First-principles data

With r²SCAN, we obtain for beryllium magnesium tin antimonide (BeMgSn2Sb4) [I-42m, no. 121] a unit cell volume of 499.9 Å³ and a number of formula units Z of 2.
With optB86b-vdW, we obtain for the Fe-Ni compound Fe2Ni [Fd-3m, no. 227] a unit cell volume (Z = 8) of 273.3 Å³ and a volume per atom of 11.39 Å³.
Calculations on H2MgO2 [Cm] with r2SCAN+D3(BJ)-ATM yield a unit cell volume of 153.2 Å³, a number of atoms in the cell of 20 and a volume per atom of 7.660 Å³.
With r²SCAN, we obtain for tungsten titanium oxide (WTi2O6) [P-31m, no. 162] a unit cell volume (Z = 1) of 94.80 Å³ and a volume per atom of 10.53 Å³.
With r²SCAN, we obtain for the Ta-Au compound TaAu [P4/mmm, no. 123] a unit cell volume (2 atoms) of 34.61 Å³ and a volume per atom of 17.30 Å³.
With r²SCAN, we obtain for the Nb-Ir compound Nb7Ir [I4/mmm, no. 139] a unit cell volume of 277.7 Å³ and a number of formula units Z of 2.
With MACE-MPA-0 (machine-learned potential), we obtain for Cu3Au-type VIr3 a unit cell volume of 56.61 Å³ and a number of formula units Z of 1.
Calculations on Zn3CuSn3SiP8 [C2, no. 5] with GGA-PBEsol yield a unit cell volume (32 atoms) of 670.9 Å³.
With HSE, we obtain for gold chromium selenide (AuCrSe2) [R3m, no. 160] a unit cell volume (hexagonal axes, 12 atoms) of 252.4 Å³.
Calculations on strontium iridium vanadium oxide (Sr16IrV7O32) [P4/mmm, no. 123] with r2SCAN+U yield a unit cell volume of 740.9 Å³ and a number of atoms in the cell of 56.
With HSE, we obtain for Tl2SeSO4F2 [Pm, no. 6] a unit cell volume of 209.5 Å³ and a number of formula units Z of 1.
With r²SCAN, we obtain for the Mg-Ti-Pd-In compound MgTiPdIn [P4mm, no. 99] a unit cell volume of 72.75 Å³ and a number of formula units Z of 1.
With r2SCAN0, we obtain for AgCuIn2Se2Te2 [C2, no. 5] a unit cell volume (16 atoms) of 462.1 Å³.
With r2SCAN+D4, we obtain for CdZn2SSe2 [Imm2] a unit cell volume of 278.9 Å³, a number of atoms in the cell of 12 and a volume per atom of 23.24 Å³.
Calculations on InGaPAs [P222_1, no. 17] with GGA-PBEsol yield a unit cell volume of 191.5 Å³ and a number of formula units Z of 2.
Calculations on AgCd2GaS4 [Pmn21] with HSEsol yield a unit cell volume of 364.8 Å³, a number of atoms in the cell of 16 and a volume per atom of 22.80 Å³.
Calculations on the Ce-Fe-Ga compound CeFeGa2 [Cmcm, no. 63] with MS0 (remark: doubtful: it relaxed to a cell whose proportions differ from the given one's by over 8%) yield a unit cell volume of 281.1 Å³ and a number of formula units Z of 4.
Calculations on sodium zinc arsenide (Na4ZnAs2) [R-3m, no. 166] with r²SCAN yield a unit cell volume (hexagonal axes, 21 atoms) of 560.8 Å³.
Calculations on lithium gallium oxide [R3m, no. 160] with MACE-MPA-0 (machine-learned potential) yield a unit cell volume (hexagonal axes) of 135.3 Å³ and a number of atoms in the cell of 12.
Calculations on Bi3In5S12 [P-1] with HSE yield a unit cell volume of 936.4 Å³ and a number of formula units Z of 2.
With SOGGA11, we obtain for cubic spinel cadmium indate a unit cell volume (Z = 8) of 822.4 Å³.
Calculations on Sr2ZnO2Cl2 [I4/mmm] with HISS yield a unit cell volume of 250.2 Å³, a number of formula units Z of 2 and a volume per atom of 17.87 Å³.
Calculations on nickel copper germanide (Ni5CuGe2) [Pbam, no. 55] with r²SCAN yield a unit cell volume (16 atoms) of 179.2 Å³.
Calculations on CuAuO(SeO3) [P-1, no. 2] with r2SCAN+rVV10 yield a unit cell volume of 196.3 Å³ and a number of formula units Z of 2.
Calculations on tin lead magnesium selenide (Sn2PbMg3Se6) [C2/m, no. 12] with PET-OMat-S (machine-learned potential) yield a unit cell volume of 596.3 Å³, a number of formula units Z of 2 and a volume per atom of 24.85 Å³.
With r²SCAN, we obtain for the Hf-Ta-Rh compound Hf2Ta2Rh [I4/mmm, no. 139] a unit cell volume of 183.1 Å³ and a number of formula units Z of 2.
Calculations on In2GaN2Sb [P3m1] with LDA yield a unit cell volume (Z = 1) of 109.3 Å³.
With r²SCAN, we obtain for RhPSe [Pbca, no. 61] a unit cell volume of 403.9 Å³, a number of atoms in the cell of 24 and a volume per atom of 16.83 Å³.
With GGA-PBEsol, we obtain for LaYO3 [P21/m] a unit cell volume (10 atoms) of 182.4 Å³.
With HSE, we obtain for barium aluminum tin hydride (BaAlSnH) [P3m1, no. 156] a unit cell volume (4 atoms) of 97.40 Å³.
With HSE06+D3(BJ), we obtain for SbNS2F6 [C2/m] a unit cell volume (20 atoms) of 339.2 Å³ and a volume per atom of 16.96 Å³.
Calculations on reidite (zirconium orthosilicate) with PET-OMAD-S (machine-learned potential) yield a unit cell volume of 234.6 Å³ and a number of atoms in the cell of 24.